formula & symmetry & theory & remark & result \\
\hline
Mo$_{3}$V$_{2}$W$_{2}$ & C2/m, No. 12 & PET-OMAD-S (machine-learned potential) & - & unit cell volume (Z = 2) 206.8 Å³ \\
Cs$_{2}$F$_{6}$InRb & Fm-3m, No. 225 & SevenNet-l3i5 (machine-learned potential) & - & unit cell volume 895.6 Å³; number of formula units Z 4 \\
ZrNb5N6 & R32 & DFT (LDA) & - & unit cell volume (hexagonal axes, 36 atoms) 376.2 Å³; volume per atom 10.45 Å³ \\
CaPtSi2 & P63/mmc & DFT (r2SCAN) & - & unit cell volume 149.2 Å³; number of formula units Z 2; volume per atom 18.66 Å³ \\
Heusler Fe$_{2}$MnSi & - & MS-B86bl & - & unit cell volume 170.7 Å³; number of atoms in the cell 16; volume per atom 10.67 Å³ \\
Be$_{2}$HgS$_{3}$ & P6$_{3}$mc, No. 186 & MACE-MPA-0 (machine-learned potential) & - & unit cell volume 215.3 Å³; number of atoms in the cell 12 \\
AgGaPPd$_{4}$ & P4/mmm, No. 123 & DFT-PBEsol & - & unit cell volume 103.9 Å³; number of formula units Z 1 \\
Mg2Cd3S3Te2 & R3m & DFT (r2SCAN) & - & unit cell volume (hexagonal axes) 846.2 Å³; number of formula units Z 3; volume per atom 28.21 Å³ \\
Ga$_{6}$S$_{3}$Se$_{2}$Te & P3m1, No. 156 & rev-vdW-DF2 & - & unit cell volume 290.7 Å³; number of formula units Z 1; volume per atom 24.22 Å³ \\
Ca2ZrTiN4 & P4mm & DFT-PBEsol & - & unit cell volume 115.6 Å³; number of formula units Z 1 \\
LaFeRhSi2 & F222 & PET-OMat-S (machine-learned potential) & - & unit cell volume 341.5 Å³; number of formula units Z 4 \\
ZrS3 & P21/m & B3LYP & it relaxed far from the starting structure & unit cell volume (Z = 2) 263.8 Å³ \\